Simulation summary

According to PBEsol, Heusler ScPd2Al (Fm-3m) (remark: without LO-TO splitting) has a highest optical phonon frequency at Γ of 272 cm^-1. At the MACE-MPA-0 (machine-learned potential) level, VAlNAs (P3m1, #156) (remark: doubtful: it relaxed to a cell whose proportions differ from the given one's by over 8%; without LO-TO splitting) shows a highest optical phonon frequency at Γ of 620 cm^-1. According to r²SCAN, ScHO (I41md) (remark: without LO-TO splitting) has a highest optical phonon frequency at Γ of 1514 cm^-1. According to PET-OMAD-S (machine-learned potential), B2AlP2Sb (I-4m2, #119) (remark: without LO-TO splitting) has a highest optical phonon frequency at Γ of 643 cm^-1. At the r²SCAN level, K2NiF4-type calcium orthogermanate (I4/mmm, #139) (remark: without LO-TO splitting) shows a highest optical phonon frequency at Γ of 728 cm^-1. According to PBEsol, TiAlN2 (P-4m2, #115) (remark: without LO-TO splitting) has a highest optical phonon frequency at Γ of 658 cm^-1. At the PBEsol level, ordered AlAs0.5Sb0.5 (P-4m2, #115) (ε_biax = -1% in the (001) plane) (remark: without LO-TO splitting) shows a highest optical phonon frequency at Γ of 362 cm^-1. At the r²SCAN level, La4O4SeS (P-3m1, #164) (remark: without LO-TO splitting) shows a highest optical phonon frequency at Γ of 523 cm^-1.